Q: What does PET-OMat-S (machine-learned potential) give for orthorhombic CoZrGe₂ (Pmc2₁)?
A: The conventional cell volume is 131.6 Å³, the number of formula units Z is 2 and the volume per atom is 16.45 Å³.